Simulation summary

1T-hafnium diselenide in No. 164 by PET-MAD-S 1.6+D3(BJ) (machine-learned potential) => cell volume 75.33 Å³, number of formula units Z 1, volume per atom 25.11 Å³